Simulation summary

Hf2SnO2 (I4/mmm), (112) surface plane; r2SCAN; surface energy 1.17 J/m²